DFT results

r2SCAN meta-GGA run on monoclinic V₄W₅Mo₂ (C2/m, no. 12) finished: volume of the unit cell (22 atoms) = 327.6 Å³
RPBE run on BaCdPF (P4/nmm) finished: unit cell volume (8 atoms) = 193.0 Å³
HSE06 hybrid DFT run on monoclinic Si₆GeCSn₄ (C2, no. 5) finished: volume of the unit cell = 541.9 Å³, number of atoms in the cell = 24, volume per atom = 22.58 Å³
DFT (PBE) run on cubic Laves phase TiCo₂ finished: unit-cell volume = 294.7 Å³, number of formula units Z = 8
DFT-LDA run on monoclinic AlSbSe (P2₁/m, no. 11) finished: volume of the conventional unit cell = 164.0 Å³, number of formula units Z = 2
MACE-MPA-0 (machine-learned potential) run on tetragonal BaO₂ (I4₁/amd, no. 141) finished: conventional cell volume (12 atoms) = 363.9 Å³
DFT (PBEsol) run on orthorhombic AuTe₂I (Pmma, no. 51) finished: cell volume (Z = 2) = 239.0 Å³, volume per atom = 29.87 Å³
HSEsol+SOC run on rhombohedral MgGe₂ (R3̄m, no. 166) finished: unit-cell volume (hexagonal axes, 9 atoms) = 183.9 Å³
r2SCAN meta-GGA run on tetragonal KNaSeO₄ (I4̄, no. 82) finished: unit-cell volume (Z = 2) = 285.5 Å³
DFT (PBEsol) run on tetragonal Gd₂CuS₄ (I4/mmm, no. 139) finished: volume of the conventional unit cell = 275.3 Å³, number of atoms in the cell = 14, volume per atom = 19.66 Å³
HISS run on VMnIn2 (F-43m) finished: unit cell volume (Z = 4) = 339.2 Å³
OFR2 run on BaAl2S4 (Cccm) finished: cell volume V (Z = 4) = 695.8 Å³